Calculated properties

Q: What does r2SCAN shifted to the HSE06 gap give for I1 K1 O6 Pb2 in P21/c, #14?
A: The refractive index n along [010] at λ = 589 nm is 2.07, the index of refraction at 589 nm almost perpendicular to the ab-plane is 2.07 and the refractive index at 589 nm for light polarized at 9° to a is 2.11.